Calculated properties

Task: estimate the DFT-r2SCAN result for PrRu2P2(103) surface in I4/mmm, No. 139 (terminated by Ru over P).
Answer: surface energy 1.4 J/m²

Q: What does DFT-r2SCAN give for Sc2Mn3Co(110) surface in Cmcm, No. 63?
A: The surface energy is 1.6 J/m².

Q: What does r2SCAN+rVV10 give for the (012) surface of SrCaIn4Sb2As2 in P21/m?
A: The surface energy is 0.8 J/m².

Task: estimate the DFT-r2SCAN result for Co4Si3O12(103) surface in I-42d, No. 122 (spin polarization neglected) (remark: may be polar).
Answer: surface energy 1.6 J/m²